Q: What does MACE-MPA-0 (machine-learned potential) give for cubic spinel ZnAl₂S₄?
A: The cell volume (Z = 8) is 1030 Å³.

Q: What does r2SCAN give for TbCoSi (space group #129)?
A: The cell volume is 105.5 Å³ and the number of atoms in the cell is 6.